Calculated properties

- TbCoSi3 (I4mm), hole-type charge carriers: r2SCAN + spin-orbit coupling (remark: The undoped crystal's own electrons and holes change the coefficient by 10 μV/K or more up to 10²¹ per cm³ at 300 K, up to 10²¹ at 600 K and up to 10²¹ at 900 K, and the second set's often at heavier doping and lower temperature too. Those values, of which some even have their sign reversed, hang on the overlap, and on giving electrons and holes the same relaxation time) peak thermoelectric power factor per relaxation time at 300 K 0.14 ×10¹⁰ W/(m K² s), peak thermoelectric power factor per relaxation time at 600 K 0.12 ×10¹⁰ W/(m K² s), peak thermoelectric power factor per relaxation time at 900 K 0.019 ×10¹⁰ W/(m K² s)
- La2SnO5 (Pbam), electrons as charge carriers: r2SCAN + spin-orbit coupling maximum power factor divided by relaxation time at 300 K with a Seebeck coefficient magnitude of at least 100 μV/K 2.7 ×10¹⁰ W/(m K² s), maximum power factor divided by relaxation time at 600 K with a Seebeck coefficient magnitude of at least 100 μV/K 8.8 ×10¹⁰ W/(m K² s), maximum power factor divided by relaxation time at 900 K with a Seebeck coefficient magnitude of at least 100 μV/K 22 ×10¹⁰ W/(m K² s)